compound & symmetry & theory & result \\
\hline
Cs2Mn3Te4 & Ibam & r²SCAN+rVV10 & Cs a-axis RMS displacement at 298 K 0.154 Å; √⟨u_b²⟩ of Cs at 298 K 0.151 Å; u$_{rms}$ of Cs along c at 298 K 0.159 Å; Mn a-axis RMS displacement at 298 K 0.126 Å; √⟨u_b²⟩ of Mn at 298 K 0.127 Å; u$_{rms}$ of Mn along c at 298 K 0.134 Å \\
BCo$_2$Fe & Pnma & r²SCAN & Fe a-axis RMS displacement at 298 K 0.062 Å; √⟨u_b²⟩ of Fe at 298 K 0.069 Å; u$_{rms}$ of Fe along c at 298 K 0.072 Å; Co a-axis RMS displacement at 298 K 0.065 Å; √⟨u_b²⟩ of Co at 298 K 0.060 Å; u$_{rms}$ of Co along c at 298 K 0.063 Å \\
chalcopyrite As$_2$SnZn & I$\bar{4}$2d & r²SCAN+rVV10 & u$_{rms}$ of Zn along c at 298 K 0.112 Å; 298 K rms displacement ⟨u_⊥c²⟩^(1/2) of zinc atoms 0.113 Å; u$_{rms}$ of Sn along c at 298 K 0.097 Å; 298 K rms displacement ⟨u_⊥c²⟩^(1/2) of tin atoms 0.098 Å; u$_{rms}$ of As along c at 298 K 0.097 Å; 298 K rms displacement ⟨u_⊥c²⟩^(1/2) of arsenic atoms 0.097 Å \\
Sr2PdHfO6 & P21/c & r²SCAN & Hf a-axis RMS displacement at 298 K 0.054 Å; √⟨u_b²⟩ of Hf at 298 K 0.054 Å; u$_{rms}$ of Hf along c at 298 K 0.055 Å; O a-axis RMS displacement at 298 K 0.084 Å; √⟨u_b²⟩ of O at 298 K 0.090 Å; u$_{rms}$ of O along c at 298 K 0.086 Å \\
Ag$_2$AlBiS$_4$ & Pmn2$_1$ & r²SCAN & Ag a-axis RMS displacement at 298 K 0.184 Å; √⟨u_b²⟩ of Ag at 298 K 0.192 Å; u$_{rms}$ of Ag along c at 298 K 0.185 Å; Bi a-axis RMS displacement at 298 K 0.116 Å; √⟨u_b²⟩ of Bi at 298 K 0.158 Å; u$_{rms}$ of Bi along c at 298 K 0.162 Å \\
Al$_3$Cs$_2$F$_{12}$Li & R$\bar{3}$m & r²SCAN & u$_{rms}$ of Cs along c at 298 K 0.128 Å; 298 K rms displacement ⟨u_⊥c²⟩^(1/2) of cesium atoms 0.154 Å; u$_{rms}$ of Li along c at 298 K 0.127 Å; 298 K rms displacement ⟨u_⊥c²⟩^(1/2) of lithium atoms 0.130 Å; u$_{rms}$ of Al along c at 298 K 0.088 Å; 298 K rms displacement ⟨u_⊥c²⟩^(1/2) of aluminum atoms 0.074 Å \\
A-type O$_3$Y$_2$ & - & r²SCAN & u$_{rms}$ of Y along c at 298 K 0.069 Å; 298 K rms displacement ⟨u_⊥c²⟩^(1/2) of yttrium atoms 0.072 Å; u$_{rms}$ of O along c at 298 K 0.086 Å; 298 K rms displacement ⟨u_⊥c²⟩^(1/2) of oxygen atoms 0.088 Å \\
NaAg3O2 & Ibam & r²SCAN & Na a-axis RMS displacement at 298 K 0.131 Å; √⟨u_b²⟩ of Na at 298 K 0.119 Å; u$_{rms}$ of Na along c at 298 K 0.107 Å; Ag a-axis RMS displacement at 298 K 0.135 Å; √⟨u_b²⟩ of Ag at 298 K 0.139 Å; u$_{rms}$ of Ag along c at 298 K 0.122 Å \\
B$_2$Na$_2$O$_7$Y$_2$ & P2$_1$/c & r²SCAN & Na a-axis RMS displacement at 298 K 0.105 Å; √⟨u_b²⟩ of Na at 298 K 0.141 Å; u$_{rms}$ of Na along c at 298 K 0.118 Å; Y a-axis RMS displacement at 298 K 0.069 Å; √⟨u_b²⟩ of Y at 298 K 0.063 Å; u$_{rms}$ of Y along c at 298 K 0.069 Å \\
ordered Mg$_{0.25}$Cd$_{0.75}$O & Cmmm & r²SCAN & O a-axis RMS displacement at 298 K 0.085 Å; √⟨u_b²⟩ of O at 298 K 0.086 Å; u$_{rms}$ of O along c at 298 K 0.086 Å \\
thortveitite-type In$_2$O$_7$Si$_2$ & - & r²SCAN & In a-axis RMS displacement at 298 K 0.064 Å; √⟨u_b²⟩ of In at 298 K 0.062 Å; u$_{rms}$ of In along c at 298 K 0.072 Å; Si a-axis RMS displacement at 298 K 0.060 Å; √⟨u_b²⟩ of Si at 298 K 0.066 Å; u$_{rms}$ of Si along c at 298 K 0.058 Å \\
ScSbO4 & P21/c & r²SCAN & Sc a-axis RMS displacement at 298 K 0.067 Å; √⟨u_b²⟩ of Sc at 298 K 0.072 Å; u$_{rms}$ of Sc along c at 298 K 0.068 Å; Sb a-axis RMS displacement at 298 K 0.051 Å; √⟨u_b²⟩ of Sb at 298 K 0.052 Å; u$_{rms}$ of Sb along c at 298 K 0.050 Å \\
BaCl$_2$·2H$_2$O & P2$_1$/c & r²SCAN & Ba a-axis RMS displacement at 298 K 0.129 Å; √⟨u_b²⟩ of Ba at 298 K 0.139 Å; u$_{rms}$ of Ba along c at 298 K 0.126 Å; O a-axis RMS displacement at 298 K 0.153 Å; √⟨u_b²⟩ of O at 298 K 0.139 Å; u$_{rms}$ of O along c at 298 K 0.153 Å \\
B$_2$Co$_3$Dy & P6/mmm & r²SCAN & u$_{rms}$ of Dy along c at 298 K 0.053 Å; 298 K rms displacement ⟨u_⊥c²⟩^(1/2) of dysprosium atoms 0.070 Å; u$_{rms}$ of Co along c at 298 K 0.066 Å; 298 K rms displacement ⟨u_⊥c²⟩^(1/2) of cobalt atoms 0.054 Å; u$_{rms}$ of B along c at 298 K 0.064 Å; 298 K rms displacement ⟨u_⊥c²⟩^(1/2) of boron atoms 0.072 Å \\
HfMgMnSe$_4$ & Imma & r²SCAN & Hf a-axis RMS displacement at 298 K 0.119 Å; √⟨u_b²⟩ of Hf at 298 K 0.103 Å; u$_{rms}$ of Hf along c at 298 K 0.108 Å; Se a-axis RMS displacement at 298 K 0.107 Å; √⟨u_b²⟩ of Se at 298 K 0.102 Å; u$_{rms}$ of Se along c at 298 K 0.107 Å \\
AlCdF$_6$Na & Pnma & r²SCAN & Al a-axis RMS displacement at 298 K 0.087 Å; √⟨u_b²⟩ of Al at 298 K 0.072 Å; u$_{rms}$ of Al along c at 298 K 0.091 Å; F a-axis RMS displacement at 298 K 0.117 Å; √⟨u_b²⟩ of F at 298 K 0.117 Å; u$_{rms}$ of F along c at 298 K 0.119 Å \\
Hf$_4$O$_{24}$P$_6$Sr & R$\bar{3}$ & r²SCAN & u$_{rms}$ of O along c at 298 K 0.117 Å; 298 K rms displacement ⟨u_⊥c²⟩^(1/2) of oxygen atoms 0.113 Å \\
Er3O2F5 & Pnma & r²SCAN & F a-axis RMS displacement at 298 K 0.100 Å; √⟨u_b²⟩ of F at 298 K 0.107 Å; u$_{rms}$ of F along c at 298 K 0.096 Å \\
Ca$_2$K$_3$O$_6$U & C2/m & r²SCAN+U & U a-axis RMS displacement at 298 K 0.060 Å; √⟨u_b²⟩ of U at 298 K 0.059 Å; u$_{rms}$ of U along c at 298 K 0.069 Å; O a-axis RMS displacement at 298 K 0.086 Å; √⟨u_b²⟩ of O at 298 K 0.085 Å; u$_{rms}$ of O along c at 298 K 0.089 Å \\
BaBr$_6$Th & Pmma & r²SCAN+rVV10 & Br a-axis RMS displacement at 298 K 0.129 Å; √⟨u_b²⟩ of Br at 298 K 0.126 Å; u$_{rms}$ of Br along c at 298 K 0.125 Å \\
BaCa$_2$MgO$_8$Si$_2$ & P$\bar{3}$ & r²SCAN & u$_{rms}$ of Ba along c at 298 K 0.063 Å; 298 K rms displacement ⟨u_⊥c²⟩^(1/2) of barium atoms 0.100 Å; u$_{rms}$ of Ca along c at 298 K 0.074 Å; 298 K rms displacement ⟨u_⊥c²⟩^(1/2) of calcium atoms 0.091 Å; u$_{rms}$ of Mg along c at 298 K 0.069 Å; 298 K rms displacement ⟨u_⊥c²⟩^(1/2) of magnesium atoms 0.071 Å \\
Br$_2$Ni$_5$O$_{12}$Se$_4$ & P$\bar{1}$ & r²SCAN+U & Br a-axis RMS displacement at 298 K 0.144 Å; √⟨u_b²⟩ of Br at 298 K 0.101 Å; u$_{rms}$ of Br along c at 298 K 0.140 Å; O a-axis RMS displacement at 298 K 0.085 Å; √⟨u_b²⟩ of O at 298 K 0.097 Å; u$_{rms}$ of O along c at 298 K 0.106 Å \\
orthorhombic CoGeMn & - & r²SCAN & Mn a-axis RMS displacement at 298 K 0.084 Å; √⟨u_b²⟩ of Mn at 298 K 0.083 Å; u$_{rms}$ of Mn along c at 298 K 0.085 Å; Co a-axis RMS displacement at 298 K 0.077 Å; √⟨u_b²⟩ of Co at 298 K 0.070 Å; u$_{rms}$ of Co along c at 298 K 0.068 Å \\
BaFeO$_8$Se$_2$ & P$\bar{1}$ & r²SCAN+U & Se a-axis RMS displacement at 298 K 0.080 Å; √⟨u_b²⟩ of Se at 298 K 0.083 Å; u$_{rms}$ of Se along c at 298 K 0.093 Å; O a-axis RMS displacement at 298 K 0.107 Å; √⟨u_b²⟩ of O at 298 K 0.110 Å; u$_{rms}$ of O along c at 298 K 0.122 Å \\